GGA-PBEsol run on Lu2CdSe4 (Fd-3m), +0.5% biaxial strain in the (110) plane finished: harmonic mean of the directional hole effective masses = 0.278 m0, energy relative to the unstrained structure = 0.318 meV/atom, average of the two in-plane principal stresses (tension taken as positive) = 0.458 GPa
GGA-PBEsol run on Sn2GeSiO6 (R3, No. 146) finished: harmonic mean of the directional hole effective masses = 0.489 m0
revPBE+D3(BJ) run on 3C-SiC (F-43m), +1% uniaxial strain along [110] finished: harmonic mean of the directional hole effective masses = 0.501 m0, energy relative to the unstrained structure = 1.440 meV/atom, uniaxial stress σ (positive in tension) = 4.588 GPa; vs measured: unstrained SiC (3C, F-43m): hole mass 0.45 m_e
GGA-PBEsol run on wurtzite aluminum nitride (P63mc, No. 186) finished: harmonic mean of the directional hole effective masses = 0.651 m0, shear modulus (VRH average) = 119.3 GPa, VRH-averaged elastic modulus E = 299.0 GPa, C11 = 379.9 GPa, C12 = 137.3 GPa; vs measured: shear modulus 130 GPa, Young's modulus 308 GPa (298 K), C11 410 GPa, C12 140 GPa
rev-vdW-DF2 run on Sr2ZnN2 (I4/mmm) (remark: doubtful) finished: harmonic mean of the directional hole effective masses = 0.764 m0
GGA-PBE run on cubic gallium phosphide finished: harmonic mean of the directional hole effective masses = 0.214 m0; vs measured: hole mass 0.6 m_e (cubic)
revPBE+D3(BJ) run on ZnO (F-43m), at 9 GPa finished: harmonic mean of the directional hole effective masses = 0.443 m0; vs measured: ZnO (P63mc) at ambient pressure: hole mass 0.59 m_e (overall value)
r²SCAN run on K4ZnP2 (R-3m) (remark: doubtful) finished: harmonic mean of the directional hole effective masses = 2.694 m0
GGA-PBE run on zinc-blende ZnSe (F-43m, No. 216), +2% strain applied along the [001] axis finished: harmonic mean of the directional hole effective masses = 0.204 m0, energy relative to the unstrained structure = 1.433 meV/atom, uniaxial stress σ (positive in tension) = 0.981 GPa; vs measured: unstrained ZnSe (zincblende, F-43m): hole mass 0.6 m_e
SCAN run on InAl2As3 (I-4m2, No. 119) finished: harmonic mean of the directional hole effective masses = 0.200 m0
PBE+D3(BJ) run on ordered BeI1.25Br0.75 (P1, No. 1), -1.5% biaxial strain parallel to (001), zero out-of-plane strain (remark: doubtful) finished: harmonic mean of the directional hole effective masses = 2.500 m0
rev-vdW-DF2 run on WSeTe (Pnnm, No. 58), nanosheet, 2-layer-thick film finished: harmonic mean of the directional hole effective masses = 0.461 m0
AM05 run on Al2GaP2As (Cm, No. 8) finished: harmonic mean of the directional hole effective masses = 0.353 m0
GGA-PBEsol run on ScGaAlN3 (I4mm, No. 107), [110]–[001] shear strain: +1.5% finished: harmonic mean of the directional hole effective masses = 0.312 m0, energy relative to the unstrained structure = 1.338 meV/atom, τ = 2.925 GPa
GGA-PBEsol run on ordered Sc0.5Al0.5N (P-4m2, No. 115), using the GaAlN2 cell parameters finished: harmonic mean of the directional hole effective masses = 1.636 m0
r²SCAN run on LiAsCl6 (R-3) (remark: doubtful) finished: harmonic mean of the directional hole effective masses = 2.957 m0
GGA-PBE run on Cu2InGaO4 (Pmma, No. 51), +3% strain applied along the [001] axis (remark: doubtful: the gap is so narrow that the bands may be inverted) finished: harmonic mean of the directional hole effective masses = 1.462 m0
GGA-PBEsol run on Li2PNO2 (Cmc21), +1% biaxial strain in the (010) plane (remark: doubtful) finished: harmonic mean of the directional hole effective masses = 5.139 m0
GLLB-SC run on marcasite-type OsP2 (Pnnm) finished: harmonic mean of the directional hole effective masses = 0.392 m0
GGA-PBE run on Pb3CdSe4 (R-3m, No. 166) finished: harmonic mean of the directional hole effective masses = 0.229 m0
GGA-PBEsol run on CaSnN2 (R-3m) (remark: doubtful: the gap is so narrow that the bands may be inverted) finished: harmonic mean of the directional hole effective masses = 0.785 m0
GGA-PBEsol run on scheelite-type BaMoO4 (I41/a), at 12 GPa (remark: doubtful) finished: harmonic mean of the directional hole effective masses = 2.707 m0
DFT-LDA run on bromellite (beryllium oxide) finished: harmonic mean of the directional hole effective masses = 1.053 m0
r²SCAN run on RbCuTiN2 (P-4m2, No. 115), -1.5% strain applied along the [100] axis finished: harmonic mean of the directional hole effective masses = 1.410 m0, energy relative to the unstrained structure = 1.827 meV/atom, uniaxial stress σ (positive in tension) = -2.224 GPa